First-principles data

Compound, Symmetry, Method, Result
NiCoTe3, P-31m, r2SCAN+rVV10, unit-cell volume (Z = 2) 205.0 Å³
ScRhNiCd, F-43m, hybrid DFT (HSE06), unit-cell volume 251.6 Å³; number of formula units Z 4
TiFePtAl, F-43m, DFT (r2SCAN), unit-cell volume (16 atoms) 222.4 Å³
TaMoO4, I41md, PET-OMAD-S (machine-learned potential), unit-cell volume 270.8 Å³; number of atoms in the cell 24
Ag3In, I4/mmm, DFT-PBEsol, unit-cell volume (Z = 2) 141.8 Å³; volume per atom 17.72 Å³
high tridymite (SiO2), -, DFT-PBEsol, unit-cell volume (Z = 4) 208.7 Å³
ZrMoO4, P-1, DFT (r2SCAN), unit-cell volume 137.6 Å³; number of formula units Z 2
Fe15Pd, Pm-3m, DFT (r2SCAN), unit-cell volume (16 atoms) 191.4 Å³
Hg5S2Te3, I-4m2, PET-OMAD-S (machine-learned potential), unit-cell volume (20 atoms) 612.9 Å³
Ga6NP5, Pmm2, DFT (r2SCAN), unit-cell volume (12 atoms) 222.8 Å³
LiNi5, C2/m, DFT (r2SCAN), unit-cell volume (Z = 2) 126.1 Å³; volume per atom 10.51 Å³
Mn4N3, P4/mmm, DFT (r2SCAN), unit-cell volume 70.91 Å³; number of formula units Z 1
ordered HgSe0.4Te0.6, C2, Stillinger-Weber (force field), unit-cell volume (20 atoms) 627.5 Å³; volume per atom 31.37 Å³
Ag2B, P-3m1, DFT-PBEsol, unit-cell volume (6 atoms) 81.60 Å³; volume per atom 13.60 Å³
MgSnZn2O4, Pm, RPBE, unit-cell volume (8 atoms) 116.4 Å³
K2Mo6Se3S3, P-3, DFT-PBEsol, unit-cell volume 607.3 Å³; number of formula units Z 2